First-principles data

Compound; Space group; Method; Result
Ca10Si3O12(SO4)3F2; No. 174; r2SCAN meta-GGA; effective mass of holes in the c direction 5.8 m_0
K3AgCr2O8; P-3m1; r2SCAN meta-GGA; hole eff. mass (ab plane) 12 m_0